Task: estimate the r2SCAN meta-GGA result for CrNiPt (Imm2).
Answer: mean Bader effective charge QB of Cr 0.95 e, mean Bader effective charge QB of Ni -0.05 e and mean Bader effective charge QB of Pt -0.90 e

Task: estimate the r2SCAN meta-GGA result for MgBe2Se3 (Cc, no. 9).
Answer: mean Bader effective charge QB of Mg 1.64 e, mean Bader effective charge QB of Be 1.64 e and mean Bader effective charge QB of Se -1.64 e

Task: estimate the r2SCAN meta-GGA result for TiNb2V2B6 (Cmmm).
Answer: mean Bader effective charge QB of Ti 1.55 e, mean Bader effective charge QB of Nb 1.12 e, mean Bader effective charge QB of V 1.03 e and mean Bader effective charge QB of B -0.98 e

Task: estimate the r2SCAN meta-GGA result for Fe5Co6Ga (Immm, no. 71).
Answer: mean Bader effective charge QB of Fe 0.29 e, mean Bader effective charge QB of Co -0.27 e and mean Bader effective charge QB of Ga 0.15 e